First-principles data

Calculations on B19′ NiTi (uniaxial strain ε = +1% along [100]) with HSE06 yield an average DOS within approximately ±0.2 eV of the Fermi level of 0.291 states/eV per atom, a Fermi velocity averaged over the Fermi surface of 4.036 10⁵ m/s, an E_strain of 0.538 meV per atom and a uniaxial stress (tension positive) of 1.224 GPa.